Calculated properties

The O vacancy (VO) in monoclinic yttrium(III) oxide (site multiplicity 4, Wyckoff letter i, coordinates 0.03, 0, 0.66) was studied in DD-RSH-CAM (remark: further charges may be stable), where its trap level Et − Ev (-/2-) equals 6.40 eV and its trap depth Ec − Et (-/2-) equals 0.52 eV.
Within r2SCAN+rVV10 with HSE06 band edges, N replacing O (NO) in tetragonal bismuthyl chloride is found to have a number of unpaired electrons (q = +2) of 1, a number of unpaired electrons (q = +1) of 0.00 and a number of unpaired electrons (q = -1) of 0.00.
CaI2·8H2O (P-1, No. 2) was studied in r2SCAN+rVV10, where its distance between the nearest oxygen and hydrogen atoms equals 0.97 Å, its distance between the nearest calcium and oxygen atoms equals 2.36 Å and its distance between the nearest hydrogen and iodine atoms equals 2.48 Å.
PbSiO4 (P2/c, No. 13) was studied in PBEsol (remark: without LO-TO splitting), where its highest Γ-point phonon frequency equals 792 cm⁻¹.